La12Co6Cu in Im-3 by r2SCAN+DMFT at 600 K with a fixed double counting => magnetic ions' share of the states at the poorer edge of the gap by DMFT, taken as 0 if there is no gap or a wide band sets it 0.00 %, electronic heat capacity coefficient by DMFT 53.8 mJ/(mol K²)